First-principles data

orthorhombic GaInF4 (space group No. 63)
functional: r2SCAN meta-GGA
net magnetic moment per formula unit: 0.00 μB

Sb2O3 (space group Pccn)
functional: r2SCAN+rVV10
net moment per formula unit: 0.00 μB